First-principles data

CdSb2F8 (C2/c), carriers: electrons; HSE06 with spin-orbit coupling where it matters, at 300 K; HSE06 electron DOS mass 1.00 m₀
ZnSi₇P₂ (P4̄m2); HSE06 with spin-orbit coupling where it matters, at 300 K; HSE06 electron DOS mass 0.50 m₀
Mg₂GeSiN₄ (Pc); HSE06 with spin-orbit coupling where it matters, at 300 K; HSE06 electron DOS mass 0.31 m₀
BaSnS2 (P21/c); HSE06 with spin-orbit coupling where it matters, at 300 K; HSE06 electron DOS mass 0.83 m₀